{"compound": "rock-salt CoO", "method": "revTPSS", "cell volume (Z = 4) [Å³]": 75.44, "volume per atom [Å³]": 9.430}
{"compound": "Be₂CaP₂", "space_group": "P3̄m1", "method": "DFT-HSE06", "cell volume (Z = 1) [Å³]": 79.68}
{"compound": "Al₆PAs₄Sb", "space_group": "P3m1", "method": "rSCAN", "cell volume (Z = 1) [Å³]": 281.6}
{"compound": "La3Ag2NiGa2Sn", "space_group": "Amm2", "method": "DFT-PBEsol", "cell volume [Å³]": 401.2, "number of atoms in the cell": 18, "volume per atom [Å³]": 22.29}
{"compound": "Sn₃In₂Ni₃", "space_group": "R3̄m", "method": "WC", "cell volume (hexagonal axes) [Å³]": 451.3, "number of atoms in the cell": 24}
{"compound": "SnGeO2Se2", "space_group": "Cmmm", "method": "DFT (LDA)", "cell volume [Å³]": 206.8, "number of formula units Z": 2, "volume per atom [Å³]": 17.23}
{"compound": "InCo₄Fe₂Si", "space_group": "R3̄m", "method": "SevenNet-0 (machine-learned potential)", "cell volume (hexagonal axes, 24 atoms) [Å³]": 291.7}
{"compound": "BiSb", "space_group": "R3m", "method": "PBE+D3(BJ)", "cell volume (hexagonal axes) [Å³]": 197.5, "number of atoms in the cell": 6}